Computed values

[r2SCAN meta-GGA] NiSi2B29As31 (Cm): unit cell volume (Z = 2) = 1761 Å³, volume per atom = 13.98 Å³
[r2SCAN meta-GGA] Sr2Zn5Sn3 (P4mm): cell volume V = 232.4 Å³, number of atoms in the cell = 10, volume per atom = 23.24 Å³
[PET-OMat-S (machine-learned potential)] Ni2RhAl (P4/mmm): cell volume = 49.00 Å³, number of atoms in the cell = 4
[r2SCAN meta-GGA] HgInNO (Pmc21): volume of the unit cell (Z = 2) = 133.5 Å³, volume per atom = 16.69 Å³
[HSE06 hybrid DFT] LiAgGa2Sn2Se8 (Imm2): conventional cell volume = 671.3 Å³, number of formula units Z = 2, volume per atom = 23.98 Å³
[rVV10] sphalerite-type CdSe: unit cell volume (8 atoms) = 239.9 Å³, volume per atom = 29.99 Å³
[r2SCAN meta-GGA] full-Heusler Ru2CrSi: volume of the conventional unit cell (16 atoms) = 203.2 Å³
[PET-OMat-S (machine-learned potential)] Hf6ZrC4N3 (R3m): unit-cell volume (hexagonal axes, Z = 3) = 514.3 Å³
[GGA-PBEsol] In2Ga3N2As3 (Imm2): conventional cell volume (Z = 2) = 387.4 Å³
[r2SCAN+rVV10] β-Si3N4 (P63/m): unit cell volume = 145.2 Å³, number of formula units Z = 2, volume per atom = 10.37 Å³
[r2SCAN meta-GGA] CsLiMg6(BF4)14 (P-3): conventional cell volume = 1212 Å³, number of atoms in the cell = 78
[GGA-PBEsol] LiBaBiICl5 (P1): cell volume V (Z = 1) = 275.5 Å³, volume per atom = 30.61 Å³
[GGA-PBEsol] BaAu2B2 (I4/mmm): cell volume (10 atoms) = 190.8 Å³, volume per atom = 19.08 Å³
[r2SCAN meta-GGA] Ti2Ni5Pt (C2/c): cell volume (32 atoms) = 386.9 Å³
[GGA-PBE] Hf2ZrTiN4 (Cm): volume of the conventional unit cell (16 atoms) = 180.1 Å³
[r2SCAN meta-GGA] SrAgCuSiTe4 (I-4): cell volume V = 481.8 Å³, number of atoms in the cell = 16